crystal	space group	measured	method	result
Ir₅CrSc₂B₂	P4/mbm, #127	-	r2SCAN	ΔE_hull 0.0 meV atom⁻¹; cohesive energy (E_coh) 6.75 eV atom⁻¹; D(EF) 0.18 per eV per atom; bare electronic specific heat coefficient γ 4.2 mJ/(mol K²); ρ_calc 13.94 g/cm3; formation enthalpy with spin-orbit coupling -0.776 eV atom⁻¹
Fe4Co	R-3m	-	r2SCAN	ΔE_hull 7 meV atom⁻¹; cohesive energy (E_coh) 4.78 eV atom⁻¹; D(EF) 0.37 per eV per atom; bare electronic specific heat coefficient γ 4.30 mJ/(mol K²); ρ_calc 8.13 g/cm3
In₅Pd₂Mg₄	P2/m, #10	-	r2SCAN	ΔE_hull 15 meV atom⁻¹; cohesive energy (E_coh) 2.81 eV atom⁻¹; D(EF) 0.32 per eV per atom; bare electronic specific heat coefficient γ 8.4 mJ/(mol K²); ρ_calc 6.37 g/cm3
Zn₅Sc₆Ge	Cmmm, #65	-	r2SCAN	ΔE_hull 39 meV atom⁻¹; cohesive energy (E_coh) 3.43 eV atom⁻¹; D(EF) 0.77 per eV per atom; bare electronic specific heat coefficient γ 21.8 mJ/(mol K²); ρ_calc 5.03 g/cm3
ScSrS₂	R3̄m, #166	-	r2SCAN	ΔE_hull 89 meV atom⁻¹; cohesive energy (E_coh) 5.14 eV atom⁻¹; D(EF) 0.45 per eV per atom; bare electronic specific heat coefficient γ 4.24 mJ/(mol K²); ρ_calc 3.75 g/cm3
Nb₅Ta	Cmmm, #65	-	r2SCAN	ΔE_hull 3 meV atom⁻¹; cohesive energy (E_coh) 6.69 eV atom⁻¹; D(EF) 1.41 per eV per atom; bare electronic specific heat coefficient γ 19.98 mJ/(mol K²); ρ_calc 9.91 g/cm3; formation enthalpy with spin-orbit coupling -0.001 eV atom⁻¹
Zn₄MgCa₂Ge₃	P4̄m2, #115	-	r2SCAN	ΔE_hull 54 meV atom⁻¹; cohesive energy (E_coh) 2.73 eV atom⁻¹; D(EF) 0.20 per eV per atom; bare electronic specific heat coefficient γ 4.7 mJ/(mol K²); ρ_calc 5.03 g/cm3
Zr3AlC2 MAX phase	P63/mmc	density 5.77 g/cm³ (theoretical density from lattice parameters)	r2SCAN	ΔE_hull 18 meV atom⁻¹; cohesive energy (E_coh) 6.84 eV atom⁻¹; D(EF) 0.26 per eV per atom; bare electronic specific heat coefficient γ 3.72 mJ/(mol K²); ρ_calc 5.61 g/cm3
Pd8Au3	C2/m	-	r2SCAN	ΔE_hull 2 meV atom⁻¹; cohesive energy (E_coh) 3.97 eV atom⁻¹; D(EF) 1.19 per eV per atom; bare electronic specific heat coefficient γ 30.8 mJ/(mol K²); ρ_calc 13.93 g/cm3; formation enthalpy with spin-orbit coupling -0.067 eV atom⁻¹
Mg6Zn5	C2/m	-	r2SCAN	ΔE_hull 65 meV atom⁻¹; cohesive energy (E_coh) 1.65 eV atom⁻¹; D(EF) 0.31 per eV per atom; bare electronic specific heat coefficient γ 7.9 mJ/(mol K²); ρ_calc 3.86 g/cm3
Bi₂Sc₂K₂Se	I4/mmm, #139	-	r²SCAN+rVV10	ΔE_hull 38 meV atom⁻¹; cohesive energy (E_coh) 3.61 eV atom⁻¹; D(EF) 0.18 per eV per atom; bare electronic specific heat coefficient γ 3.01 mJ/(mol K²); ρ_calc 4.83 g/cm3; formation enthalpy with spin-orbit coupling -1.024 eV atom⁻¹
Hf3Ti3NiSb2	P-62m	-	r2SCAN	ΔE_hull 35 meV atom⁻¹; cohesive energy (E_coh) 5.25 eV atom⁻¹; D(EF) 0.45 per eV per atom; bare electronic specific heat coefficient γ 9.63 mJ/(mol K²); ρ_calc 9.42 g/cm3; formation enthalpy with spin-orbit coupling -0.484 eV atom⁻¹
Zn₃Li₄RbF₁₂	Im3̄, #204	-	r2SCAN	ΔE_hull 71 meV atom⁻¹; cohesive energy (E_coh) 3.79 eV atom⁻¹; D(EF) 0.75 per eV per atom; bare electronic specific heat coefficient γ 35.4 mJ/(mol K²); ρ_calc 4.17 g/cm3
Cu2F3	Imm2	-	r²SCAN+U	ΔE_hull 147 meV atom⁻¹; D(EF) 0.44 per eV per atom; bare electronic specific heat coefficient γ 5.20 mJ/(mol K²); ρ_calc 4.99 g/cm3
RuNiAs	P2₁/m, #11	-	r2SCAN	ΔE_hull 64 meV atom⁻¹; cohesive energy (E_coh) 4.78 eV atom⁻¹; D(EF) 0.53 per eV per atom; bare electronic specific heat coefficient γ 3.72 mJ/(mol K²); ρ_calc 10.07 g/cm3
Au₅PtCa₆	Cmmm, #65	-	r2SCAN	ΔE_hull 40 meV atom⁻¹; cohesive energy (E_coh) 3.78 eV atom⁻¹; D(EF) 0.63 per eV per atom; bare electronic specific heat coefficient γ 17.8 mJ/(mol K²); ρ_calc 8.57 g/cm3; formation enthalpy with spin-orbit coupling -0.830 eV atom⁻¹
Sn₂CaBa₂Sb₄	C2/m, #12	-	r²SCAN+rVV10	ΔE_hull 56 meV atom⁻¹; cohesive energy (E_coh) 3.53 eV atom⁻¹; D(EF) 0.30 per eV per atom; bare electronic specific heat coefficient γ 6.48 mJ/(mol K²); ρ_calc 5.67 g/cm3; formation enthalpy with spin-orbit coupling -0.774 eV atom⁻¹
AlPdIrTi	F4̄3m, #216	-	r2SCAN	ΔE_hull 37 meV atom⁻¹; cohesive energy (E_coh) 5.78 eV atom⁻¹; D(EF) 0.58 per eV per atom; bare electronic specific heat coefficient γ 5.52 mJ/(mol K²); ρ_calc 10.62 g/cm3; formation enthalpy with spin-orbit coupling -0.895 eV atom⁻¹
InRuCa₂N	P4/mmm, #123	-	r2SCAN	ΔE_hull 83 meV atom⁻¹; cohesive energy (E_coh) 4.12 eV atom⁻¹; D(EF) 0.26 per eV per atom; bare electronic specific heat coefficient γ 3.05 mJ/(mol K²); ρ_calc 5.27 g/cm3
La₂Br₂Cl₃	C2/m, #12	-	r²SCAN+rVV10	ΔE_hull 20 meV atom⁻¹; cohesive energy (E_coh) 4.70 eV atom⁻¹; D(EF) 0.18 per eV per atom; bare electronic specific heat coefficient γ 2.94 mJ/(mol K²); ρ_calc 4.80 g/cm3
VBa₂Se₅	Cm, #8	-	r²SCAN+rVV10	ΔE_hull 105 meV atom⁻¹; cohesive energy (E_coh) 4.30 eV atom⁻¹; D(EF) 0.22 per eV per atom; bare electronic specific heat coefficient γ 4.24 mJ/(mol K²); ρ_calc 5.02 g/cm3
Ni₃Co₈	C2/m, #12	-	r2SCAN	ΔE_hull 22 meV atom⁻¹; cohesive energy (E_coh) 4.71 eV atom⁻¹; D(EF) 0.75 per eV per atom; bare electronic specific heat coefficient γ 19.5 mJ/(mol K²); ρ_calc 9.16 g/cm3
GaMgLa	Pnma, #62	-	r2SCAN	ΔE_hull 62 meV atom⁻¹; cohesive energy (E_coh) 3.31 eV atom⁻¹; D(EF) 0.24 per eV per atom; bare electronic specific heat coefficient γ 1.71 mJ/(mol K²); ρ_calc 5.05 g/cm3
Co₃Zr₂Si₅	Ibam, #72	-	r2SCAN	ΔE_hull 0.0 meV atom⁻¹; cohesive energy (E_coh) 5.59 eV atom⁻¹; D(EF) 0.27 per eV per atom; bare electronic specific heat coefficient γ 6.4 mJ/(mol K²); ρ_calc 6.11 g/cm3
Ba8PtAu4	R-3m	-	r2SCAN	ΔE_hull 22 meV atom⁻¹; cohesive energy (E_coh) 3.39 eV atom⁻¹; D(EF) 0.58 per eV per atom; bare electronic specific heat coefficient γ 17.8 mJ/(mol K²); ρ_calc 5.99 g/cm3; formation enthalpy with spin-orbit coupling -0.635 eV atom⁻¹
Zn₈Ag₃Y₃	Immm, #71	-	r2SCAN	ΔE_hull 17 meV atom⁻¹; cohesive energy (E_coh) 2.68 eV atom⁻¹; D(EF) 0.49 per eV per atom; bare electronic specific heat coefficient γ 16.1 mJ/(mol K²); ρ_calc 7.25 g/cm3
SnAu₁₁La	C2/m, #12	-	r2SCAN	ΔE_hull 49 meV atom⁻¹; cohesive energy (E_coh) 3.68 eV atom⁻¹; D(EF) 0.29 per eV per atom; bare electronic specific heat coefficient γ 9.0 mJ/(mol K²); ρ_calc 15.67 g/cm3; formation enthalpy with spin-orbit coupling -0.230 eV atom⁻¹
CuAgSr₂O₄	P4/mmm, #123	-	r2SCAN	ΔE_hull 11 meV atom⁻¹; cohesive energy (E_coh) 4.53 eV atom⁻¹; D(EF) 0.15 per eV per atom; bare electronic specific heat coefficient γ 2.80 mJ/(mol K²); ρ_calc 6.10 g/cm3
Zn₃Cu₂La	P6/mmm, #191	-	r2SCAN	ΔE_hull 0.0 meV atom⁻¹; cohesive energy (E_coh) 3.00 eV atom⁻¹; D(EF) 0.47 per eV per atom; bare electronic specific heat coefficient γ 6.72 mJ/(mol K²); ρ_calc 7.61 g/cm3
AuPdLaSr	Amm2, #38	-	r2SCAN	ΔE_hull 43 meV atom⁻¹; cohesive energy (E_coh) 4.10 eV atom⁻¹; D(EF) 0.71 per eV per atom; bare electronic specific heat coefficient γ 6.68 mJ/(mol K²); ρ_calc 8.05 g/cm3; formation enthalpy with spin-orbit coupling -0.796 eV atom⁻¹
Pt₆PdMg₂	P4₂/mnm, #136	-	r2SCAN	ΔE_hull 49 meV atom⁻¹; cohesive energy (E_coh) 5.13 eV atom⁻¹; D(EF) 0.52 per eV per atom; bare electronic specific heat coefficient γ 10.98 mJ/(mol K²); ρ_calc 15.99 g/cm3; formation enthalpy with spin-orbit coupling -0.486 eV atom⁻¹
AgBi2PtO6	R3	-	r2SCAN	ΔE_hull 94 meV atom⁻¹; cohesive energy (E_coh) 3.84 eV atom⁻¹; D(EF) 0.44 per eV per atom; bare electronic specific heat coefficient γ 10.5 mJ/(mol K²); ρ_calc 9.42 g/cm3; formation enthalpy with spin-orbit coupling -0.740 eV atom⁻¹